First-principles data

* Hg3SnF6 (No. 148): r²SCAN magnetic moment 0.00 μB per formula unit
* Ca2MoCl6 (No. 25): r2SCAN+rVV10 magnetic moment 0.00 μB per formula unit
* palladium diphosphide (No. 64): rev-vdW-DF2 magnetic moment 0.00 μB per formula unit
* perovskite potassium nickel trifluoride: HSE magnetic moment 0.00 μB per formula unit
* NaMgCuF6 (No. 149): LDA (remark: other calculations of this phase find no net moment) magnetic moment 2.00 μB per formula unit
* CoRhNi10 (No. 139): r²SCAN (remark: another spin order may be lower) magnetic moment 10.39 μB per formula unit
* CrNiP2 (P63/mmc): r²SCAN magnetic moment 0.00 μB per formula unit
* bismuth oxysulfide (No. 58): r2SCAN+rVV10 magnetic moment 0.00 μB per formula unit
* actinium fluoride (No. 194): r²SCAN magnetic moment 0.00 μB per formula unit
* HfMnSi (P-62m): r²SCAN magnetic moment 2.65 μB per formula unit
* alpha-MnAs (P63/mmc): GGA-PBEsol magnetic moment 2.91 μB per formula unit
* CuAlCr4Se8 (No. 216): r²SCAN magnetic moment 12.00 μB per formula unit